Simulation summary

Within r2SCAN+rVV10, Sn2InNaBr6 (P1, No. 1) is found to have a Br 4p electron count per atom (filled states) of 5.4 and a band center ε_4p − E_VBM of occupied Br states of -2.11 eV.

ScSbO4 (Cmmm, No. 65) was studied in r²SCAN, where its electronic dielectric constant equals 4.14, its ionic dielectric constant equals 9.36, its optical index n equals 2.04, its birefringence equals 0.185, its below-gap reflectance equals 0.116 and its electronic polarizability αe equals 8.69 Å³ per formula unit.

Within PBEsol, KErO2 (R-3m) (+0.8% uniaxial strain along [0001]) (remark: doubtful: the run may have ended in a false, metastable or unconverged electronic or spin state) is found to have a N(E) within ~0.2 eV of EF of 1.429 states/eV per atom, a mean Fermi speed of 0.480 10⁵ m/s and a spin polarization around the Fermi energy of -100 %.

Within r2SCAN with HSE06 band edges, the V_O defect in θ-Al2O3 (4i site at (0.16, 0, 0.61)) (remark: further charges may be stable) is found to have a (+2/0) charge transition level above the VBM of 3.48 eV and a (+2/0) charge transition level below the CBM of 3.09 eV.